Simulation summary

GeSc6 (P21, no. 4) by r2SCAN => ΔEf -0.29 eV/atom